Task: estimate the PBEsol result for FeCoSi in Pnma ((010) in-plane biaxial strain of +2.4%).
Answer: d_max from Co to its first coordination shell 2.788 Å and relative change in the (010) interplanar spacing -1.925 %